Simulation summary

* tetragonal CoNi3AgCd3 (space group P4mm): PBE unit cell volume 123.9 Å³, number of formula units Z 1
* Ba2MgMoO6 (space group Fm-3m): r2SCAN unit cell volume 530.5 Å³, number of atoms in the cell 40, volume per atom 13.26 Å³
* monoclinic ScHf5N6 (space group C2/m): r2SCAN conventional cell volume 276.7 Å³, number of formula units Z 2, volume per atom 11.53 Å³
* GaAlTe2Se (space group Cc): r2SCAN cell volume V (Z = 4) 609.7 Å³
* tetragonal ErAu2 (space group I4/mmm): BLYP volume of the unit cell 132.7 Å³, number of formula units Z 2
* tetragonal Th2AsO2I (space group P4mm): MACE-MPA-0 (machine-learned potential) cell volume 126.5 Å³, number of atoms in the cell 6, volume per atom 21.09 Å³
* orthorhombic DyRuNi (space group Imma): PET-OMat-S (machine-learned potential) unit cell volume 198.3 Å³, number of formula units Z 4, volume per atom 16.52 Å³
* calomel (HgCl): PET-OMat (a learned potential that was trained on PBE), at its own relaxed structure and not DFT's unit cell volume (8 atoms) 249.8 Å³
* tetragonal NbSiAs (space group P4/nmm): BLYP unit cell volume (Z = 2) 103.8 Å³
* tetragonal MgB2O4 (space group I-4): HSE06 volume of the conventional unit cell 115.5 Å³, number of atoms in the cell 14
* sulvanite-type Cu3VTe4 (space group P-43m): TM unit cell volume (8 atoms) 193.5 Å³
* LiAuIn4 (space group I422): r2SCAN volume of the unit cell 261.1 Å³, number of atoms in the cell 12
* rhombohedral RhO(OH) (space group R3m): r2SCAN unit cell volume (hexagonal axes, 12 atoms) 111.5 Å³
* hexagonal NbC (space group P-6m2): PBE conventional cell volume 23.25 Å³, number of formula units Z 1, volume per atom 11.62 Å³
* Y2TiMoO8 (space group I-4): CHGNet 0.3.0+D3(BJ) (machine-learned potential) volume of the unit cell 295.2 Å³, number of atoms in the cell 24, volume per atom 12.30 Å³
* tetragonal V5GaGe2 (space group I4/mcm): r2SCAN conventional cell volume (Z = 4) 436.2 Å³
* cubic NiAuTe (space group F-43m): HSE06 unit-cell volume (12 atoms) 225.5 Å³
* hexagonal Cu3Sn (space group P63/mmc): PET-OMat-S (machine-learned potential) unit cell volume (8 atoms) 116.0 Å³
* orthorhombic BaBiO2F (space group Pmma): r2SCANh unit cell volume (Z = 2) 207.3 Å³, volume per atom 20.73 Å³
* orthorhombic Ga3As2Sb (space group Imm2): PET-OMAD-S (machine-learned potential) unit cell volume (12 atoms) 294.0 Å³, volume per atom 24.50 Å³
* PbSn4SeTe4 (space group I4/mmm): PBEsol conventional cell volume 610.6 Å³, number of atoms in the cell 20
* L12 Pd3Sn (space group Pm-3m): OFR2 conventional cell volume (4 atoms) 63.00 Å³
* CaZn2Sb2 (space group P-3m1): PBEsol unit-cell volume (Z = 1) 123.6 Å³
* In2Ga2P3As (space group P-4m2): GFN1-xTB (tight binding) conventional cell volume 195.3 Å³, number of formula units Z 1
* rhombohedral La2Sc2AlN5 (space group R3m): PBEsol unit cell volume (hexagonal axes, Z = 3) 392.0 Å³, volume per atom 13.07 Å³
* cubic VCr7 (space group Pm-3): HISS unit-cell volume 90.87 Å³, number of atoms in the cell 8
* cubic Rb2TlRhF6 (space group Fm-3m): B1WC unit cell volume (Z = 4) 743.0 Å³, volume per atom 18.57 Å³
* hexagonal La3Rh2In3 (space group P-62m): HSEsol unit cell volume 198.3 Å³, number of formula units Z 1, volume per atom 24.79 Å³
* orthorhombic Li3NiNCl (space group Pmmm): r2SCAN volume of the unit cell (Z = 1) 93.54 Å³
* Ba3CrO5 (space group I4/mcm): r2SCAN cell volume V 621.7 Å³, number of atoms in the cell 36, volume per atom 17.27 Å³
* orthorhombic Ta7Cr (space group Cmmm): SevenNet-l3i5 (machine-learned potential) cell volume (Z = 2) 282.8 Å³
* trigonal Ag2NaTa3O9 (space group P-3m1): r2SCAN-L cell volume V 187.2 Å³, number of atoms in the cell 15